First-principles data

[r²SCAN+rVV10] RbBr in Cmcm: net magnetic moment = 0.00 μB per formula unit
[r²SCAN] Ra3MgAu5 in Pmmn: total spin moment = 0.00 μB/formula unit
[r²SCAN] Ca2SnSiTe6 in P-1: net magnetic moment = 0.00 μB/formula unit
[r²SCAN+rVV10] Ca2Cd2Bi3 in C2/m: magnetic moment = 0.00 μB/formula unit
[r²SCAN] In2NbO5 in Cc: magnetic moment = 0.00 μB/formula unit
[PBE] ullmannite-type BiIrTe: magnetic moment = 0.00 μB/formula unit
[r²SCAN] NaLiWO4 in Pnma: net moment per formula unit = 0.00 μB
[r²SCAN] V5Ga in Cmmm: net magnetic moment = 0.00 μB per formula unit
[r²SCAN] Na2BaRuF8 in P2/m: magnetic moment per formula unit = 0.00 μB
[HSEsol] Ba3Ge2O4Te3 in R3m: net magnetic moment per formula unit = 0.00 μB
[PBEsol] Pb2RuSnO6 in I4/m (remark: another spin order may be lower): net moment per formula unit = 2.00 μB
[r²SCAN+rVV10] Ti3Mn in Fm-3m: magnetic moment per formula unit = 1.3 μB